Computed values

In experiments on BaGe2 (orthorhombic, Pnma), the band gap is 1.0 eV. When hexagonal BaGe2 [P6/mmm] is calculated with HSEsol, the theoretical bandgap is 0.00 eV.
We ran DFT-r2SCAN on monoclinic Ag2Au5Al2 [C2/m] and found that its bare conduction-electron plasma energy Ep is 6.63 eV, its lowest unscreened intraband plasma energy over electric-field directions is 5.40 eV, its −Re(ε)/Im(ε) at a wavelength of 633 nm is 1.2, its absorptance averaged over the solar spectrum in the opaque limit is 23 %, its daylight transmittance of a 10 nm film is 28 % and its spectral width of the indefinite-permittivity range is 0.00 eV.
We ran DFT-r2SCAN on orthorhombic TiAsSe [Immm] and found that its reflectivity for light of wavelength 450 nm is 53 %, its reflectivity for light of wavelength 550 nm is 48 %, its reflectivity for light of wavelength 633 nm is 50 % and its reflectivity for light of wavelength 650 nm is 51 %.
We ran DFT-HSE06 on N substituting for O paired with the La vacancy in A-type La2O3 (remark: the host may rearrange around N_O(+3); N_O(+3) may not be converged; the host may rearrange around v_La(-1)) and found that its association energy (energy cost of separating the pair) for (N_O–V_La)^2+ formed from N_O^3+ + V_La^- is 4.56 eV.
We ran DFT-r2SCAN on monoclinic Hg2BeTe3 [Cc] and found that its heat of formation is -0.27 eV per atom.
When monoclinic C11H19NO6 [P2_1] is calculated with r²SCAN+rVV10, the electric field gradient Vzz at N is -9.61 ×10²¹ V/m², the EFG asymmetry parameter η at the N site is 0.23, the size of the N NMR quadrupolar coupling CQ is 4.75 MHz and the position of the highest-frequency peak in the nitrogen NQR spectrum is 3.84 MHz.
We ran r²SCAN+rVV10 on hexagonal CaMg4Te5 [P6_3/mmc] and found that its heat of formation is -1.18 eV per atom.
When orthorhombic CoRhPt4 [Cmmm] (superlattice with 1/1 periodicity) is calculated with MS-B86bl, the DOS within ~0.4 eV of EF is 1.051 states/eV per atom, the spin polarization near EF is -17.33 % and the max. atomic spin moment ms is 2.243 μB.
We ran DFT-r2SCAN on Zr10Al3Sb3 [P-62m] and found that its ⟨ε2^inter⟩ (800–2500 nm) is 32.
We ran DFT-HSE06 on Zr substituting for Sc paired with the O vacancy in cubic Sc2O3 and found that its net spin moment at charge +3 is 0 μB, its net spin moment at charge +2 is 1 μB, its net spin moment at charge +1 is 0 μB, its net spin moment at charge 0 is 1 μB, its net spin moment at charge -1 is 0 μB and its net spin moment at charge -2 is 1 μB.
We ran DFT-r2SCAN on A15 W3Si (3 1 0) and found that its vacuum work function is 4.53 eV.
We ran DFT-r2SCAN on orthorhombic MgZr2O5 [Cmcm] (300 K) and found that its a-axis lattice thermal conductivity of a single 100 nm grain is 6.2 W/mK, its lattice thermal conductivity along the b axis within a single 100 nm grain is 4.5 W/mK and its phonon thermal conductivity in the c direction inside one 100 nm grain is 4.6 W/mK.
When tetragonal Mg2Au9Zn [P4/mmm] is calculated with DFT-r2SCAN, the heat of formation is -0.30 eV per atom.
We ran DFT-r2SCAN on Ca2YRuO6 [Pc] and found that its average Ca Bader charge is 1.58 e, its average Y Bader charge is 2.23 e, its average Ru Bader charge is 2.13 e and its average O Bader charge is -1.25 e.
When triclinic FeSnF4 (1 0 0) [P-1] (outermost layer SnF, subsurface F, from the bulk band edges) is calculated with r²SCAN+U, the VBM depth below vacuum is 4.93 eV.
In the lab, PbMoO4 (I41/a) shows a Young's modulus of 66 GPa. In the lab, PbMoO4 (wulfenite, I41/a) shows a shear modulus of 25 GPa (single crystal, 298 K, isotropic average). When PbMoO4 [P-1] is calculated with DFT-r2SCAN, the shear modulus is 17 GPa and the E is 47 GPa.